Calculated properties

VTi2Se4Te2 in C2/m was studied in TPSS (remark: another spin order may be lower), where its net moment equals 1.44 μB/formula unit.
rock-salt PaC was studied in r²SCAN, where its net moment equals 0.00 μB/formula unit.
NaPt2Se3 in P-3m1 was studied in r2SCAN+rVV10, where its net moment equals 0.00 μB/formula unit.
Ni12ZnSn3 in P4/mmm was studied in r²SCAN, where its net moment equals 2.25 μB/formula unit.
Within GGA-PBE, WRuB4 in P-6m2 is found to have a net moment of 0.00 μB/formula unit.
Ta4PtB4 in Immm was studied in GGA-PBE, where its net moment equals 0.00 μB/formula unit.
RuIrO3 in Pm was studied in r²SCAN, where its net moment equals 0.1 μB/formula unit.
WTc2H in Immm was studied in vdW-DF-cx, where its net moment equals 0.00 μB/formula unit.
Mn2AsF in P4/mmm was studied in r²SCAN, where its net moment equals 0.00 μB/formula unit.
Within r²SCAN, TiFe3Ga2 in P-3m1 (remark: the magnetic order is undecided) is found to have a net moment of 5.71 μB/formula unit.
Within r²SCAN, Hf3Ti2Pt3C in P4/mmm is found to have a net moment of 0.00 μB/formula unit.
Within r2SCAN+U, AcMnTeO6 in Cc is found to have a net moment of 4.00 μB/formula unit.
Ta3Fe in P4/mmm was studied in LDA, where its net moment equals 0.33 μB/formula unit.
Ho6Cu2Al in Immm was studied in r²SCAN (remark: 4f moments left out), where its net moment equals 0.00 μB/formula unit.
Within GGA-PBEsol, Rb4AgFeF8 in C2/m (remark: not the ground state; doubtful: the k-mesh, or the interpolation on it, may be too coarse) is found to have a net moment of 4.43 μB/formula unit.
Hf3Co4Al in R-3m was studied in rev-vdW-DF2 (remark: another spin order may be lower), where its net moment equals 2.81 μB/formula unit.
Cr2P5O16 in P2/c was studied in r²SCAN (remark: the magnetic order is undecided), where its net moment equals 5.00 μB/formula unit.
CaCo2AsP in I4mm was studied in HISS, where its net moment equals 1.69 μB/formula unit.
Within r²SCAN, SrZn2P2 in P-3m1 is found to have a net moment of 0.00 μB/formula unit.
Ti11Ta7Sn9C12 in Cm was studied in r²SCAN, where its net moment equals 0.00 μB/formula unit.
Within r2SCAN+D3(BJ), VSe2 in Cmcm (remark: another spin order may be lower) is found to have a net moment of 1.00 μB/formula unit.
KBaHg6 in Amm2 was studied in r²SCAN, where its net moment equals 0.00 μB/formula unit.
Within mTASK, Co6PdNi5 in Immm (remark: another spin order may be lower) is found to have a net moment of 16.09 μB/formula unit.
Y6PtSb2 in P-62m was studied in r2SCAN+rVV10, where its net moment equals 4.30 μB/formula unit.
TiFeNiAl in F-43m was studied in PBEsol+SOC (remark: doubtful), where its net moment equals 0.24 μB/formula unit.
Sr2CrOsO6 in R-3 was studied in r2SCAN+U, where its net moment equals 0.00 μB/formula unit.
ScMnPb in Pnma was studied in GGA-PBEsol, where its net moment equals 0.00 μB/formula unit.
Within r²SCAN, K2PdPuO6 in I4/mmm is found to have a net moment of 1.0 μB/formula unit.
Within GGA-PBEsol, Ca2Co3Pb in R-3m (remark: another spin order may be lower) is found to have a net moment of 3.32 μB/formula unit.
Within r²SCAN, V3Ru2Ga2 in R-3m is found to have a net moment of 0.00 μB/formula unit.
Within r²SCAN, KFeVO4 in Cmcm is found to have a net moment of 0.00 μB/formula unit.
Li2Sn2Ge in P4/mbm was studied in r²SCAN, where its net moment equals 0.00 μB/formula unit.